GaB3N2P2 (Cm), neutral phosphorus vacancy (next to 2 B), supercell size: 32 atoms, reference: pure elements
functional: r2SCAN+SOC
remark: doubtful: it includes the strain energy of another functional's geometry
formation energy E_f: 1.49 eV

Ba2Mg4Sn3Sb (P-4m2), neutral Ar interstitial, 30-atom cell, from the pure elements
functional: r²SCAN
formation energy E_f: 3.80 eV